Computed values

With r2SCAN meta-GGA, we obtain for L12 Mn3Ir in Pm-3m a vibrational entropy (50 K) of 8.4 J/(mol K), a vibrational entropy (100 K) of 36.0 J/(mol K), a vibrational entropy (200 K) of 87.2 J/(mol K), a vibrational entropy (298 K) of 123.2 J/(mol K), a vibrational entropy (600 K) of 190.4 J/(mol K) and a vibrational entropy (1000 K) of 240.8 J/(mol K).

With r²SCAN+U, we obtain for Sr3ScCrO6 in R-3c a vibrational entropy (50 K) of 11 J/(mol K), a vibrational entropy (100 K) of 53 J/(mol K), a vibrational entropy (200 K) of 148 J/(mol K), a vibrational entropy (298 K) of 230 J/(mol K), a vibrational entropy (600 K) of 400 J/(mol K) and a vibrational entropy (1000 K) of 536 J/(mol K).